When hexagonal Ba3Fe2TiO9 (space group P63mc, hexagonal) is calculated with r2SCAN+U shifted to the HSE06 gap, the computed absorption onset relative to the band gap is 0.11 eV, the threshold energy for direct absorption of 10 per micrometer is 2.19 eV, the absorption coefficient at 589 nm from direct transitions is 2.0 per μm and the limiting efficiency of a 0.5-micrometre-thick solar cell based on the direct absorption spectrum is 21.0 %.